Computed values

r2SCAN for the defects, against the other code's G0W0 band edges run on magnesium metasilicate ilmenite finished: p-type doping limit above G0W0's valence-band top = 2.36 eV, n-type doping limit below G0W0's conduction-band bottom = 3.19 eV